Simulation summary

BaGe3Rh in I4mm by DFT-r2SCAN -> EFG tensor eigenvalue V_zz for Ba 1.81 ×10²¹ V/m², electric field gradient asymmetry η at the barium nucleus 0.00, magnitude of C_Q(Ba) 10.3 MHz, frequency of the uppermost Ba NQR line 5.16 MHz, EFG tensor eigenvalue V_zz for Rh -1.41 ×10²¹ V/m², electric field gradient asymmetry η at the rhodium nucleus 0.00
TiV2PtN in P4/mmm by DFT-r2SCAN -> EFG tensor eigenvalue V_zz for Ti -5.93 ×10²¹ V/m², electric field gradient asymmetry η at the titanium nucleus 0.09, magnitude of C_Q(Ti) 35.4 MHz, frequency of the uppermost Ti NQR line 7.58 MHz, EFG tensor eigenvalue V_zz for V -6.16 ×10²¹ V/m², electric field gradient asymmetry η at the vanadium nucleus 0.06
CsAg2HfF8 in C2/m by DFT-r2SCAN -> EFG tensor eigenvalue V_zz for Hf -5.39 ×10²¹ V/m², electric field gradient asymmetry η at the hafnium nucleus 0.39, magnitude of C_Q(Hf) 439 MHz, frequency of the uppermost Hf NQR line 92.7 MHz
Ba2CaO6Pd in Fm-3m by DFT-r2SCAN -> EFG tensor eigenvalue V_zz for Ba -0.01 ×10²¹ V/m², EFG tensor eigenvalue V_zz for Ca 0.00 ×10²¹ V/m², EFG tensor eigenvalue V_zz for O 8.79 ×10²¹ V/m², electric field gradient asymmetry η at the oxygen nucleus 0.01, magnitude of C_Q(O) 5.44 MHz, frequency of the uppermost O NQR line 1.63 MHz
La2PdAu3Ge4 in P4mm by DFT-r2SCAN -> EFG tensor eigenvalue V_zz for Pd -0.51 ×10²¹ V/m², electric field gradient asymmetry η at the palladium nucleus 0.00, magnitude of C_Q(Pd) 8.17 MHz, frequency of the uppermost Pd NQR line 2.45 MHz
Ca3Ni2P3 in Cmcm by DFT-r2SCAN -> EFG tensor eigenvalue V_zz for Ni 4.77 ×10²¹ V/m², electric field gradient asymmetry η at the nickel nucleus 0.39, magnitude of C_Q(Ni) 18.7 MHz, frequency of the uppermost Ni NQR line 9.59 MHz
BrK2N3 in P4/mbm by DFT-r2SCAN -> EFG tensor eigenvalue V_zz for K 0.191 ×10²¹ V/m², electric field gradient asymmetry η at the potassium nucleus 0.00, magnitude of C_Q(K) 0.279 MHz, frequency of the uppermost K NQR line 0.139 MHz, EFG tensor eigenvalue V_zz for Br 0.74 ×10²¹ V/m², electric field gradient asymmetry η at the bromine nucleus 0.36
GeTiW in Pnma by DFT-r2SCAN -> EFG tensor eigenvalue V_zz for Ti 2.54 ×10²¹ V/m², electric field gradient asymmetry η at the titanium nucleus 0.40, magnitude of C_Q(Ti) 15.1 MHz, frequency of the uppermost Ti NQR line 3.19 MHz, EFG tensor eigenvalue V_zz for W -19.3 ×10²¹ V/m², electric field gradient asymmetry η at the tungsten nucleus 0.08
TiVCo2 in P4/mmm by DFT-r2SCAN -> EFG tensor eigenvalue V_zz for Ti -0.92 ×10²¹ V/m², electric field gradient asymmetry η at the titanium nucleus 0.00, magnitude of C_Q(Ti) 5.51 MHz, frequency of the uppermost Ti NQR line 1.18 MHz, EFG tensor eigenvalue V_zz for V 0.26 ×10²¹ V/m², electric field gradient asymmetry η at the vanadium nucleus 0.00
Ga3Tb in P63/mmc by DFT-r2SCAN -> EFG tensor eigenvalue V_zz for Ga -0.70 ×10²¹ V/m², electric field gradient asymmetry η at the gallium nucleus 0.85, magnitude of C_Q(Ga) 2.90 MHz, frequency of the uppermost Ga NQR line 1.61 MHz
Ac2IrTe in R-3m by r2SCAN+rVV10 -> EFG tensor eigenvalue V_zz for Ac -7.19 ×10²¹ V/m², electric field gradient asymmetry η at the actinium nucleus 0.00, EFG tensor eigenvalue V_zz for Te 8.09 ×10²¹ V/m², electric field gradient asymmetry η at the tellurium nucleus 0.00
LaCu2Al5 in Immm by DFT-r2SCAN -> EFG tensor eigenvalue V_zz for La 9.04 ×10²¹ V/m², electric field gradient asymmetry η at the lanthanum nucleus 0.23, magnitude of C_Q(La) 45.0 MHz, frequency of the uppermost La NQR line 9.59 MHz, EFG tensor eigenvalue V_zz for Cu 0.94 ×10²¹ V/m², electric field gradient asymmetry η at the copper nucleus 0.68
Ba2MgSn6 in P-3m1 by DFT-r2SCAN -> EFG tensor eigenvalue V_zz for Ba -2.05 ×10²¹ V/m², electric field gradient asymmetry η at the barium nucleus 0.00, magnitude of C_Q(Ba) 11.7 MHz, frequency of the uppermost Ba NQR line 5.84 MHz, EFG tensor eigenvalue V_zz for Mg -0.79 ×10²¹ V/m², electric field gradient asymmetry η at the magnesium nucleus 0.00
C18H16MnN5O4 in P-1 by r2SCAN+rVV10 -> EFG tensor eigenvalue V_zz for Mn -2.18 ×10²¹ V/m², electric field gradient asymmetry η at the manganese nucleus 0.93, magnitude of C_Q(Mn) 17.4 MHz, frequency of the uppermost Mn NQR line 4.66 MHz
AgCu2Se4Te in I-42m by r2SCAN+rVV10 -> EFG tensor eigenvalue V_zz for Ag -0.68 ×10²¹ V/m², electric field gradient asymmetry η at the silver nucleus 0.00, EFG tensor eigenvalue V_zz for Cu -1.36 ×10²¹ V/m², electric field gradient asymmetry η at the copper nucleus 0.00, magnitude of C_Q(Cu) 7.23 MHz, frequency of the uppermost Cu NQR line 3.61 MHz
TiFe2Pt9 in P4/mmm by DFT-r2SCAN -> EFG tensor eigenvalue V_zz for Ti -0.26 ×10²¹ V/m², electric field gradient asymmetry η at the titanium nucleus 0.02, magnitude of C_Q(Ti) 1.58 MHz, frequency of the uppermost Ti NQR line 0.339 MHz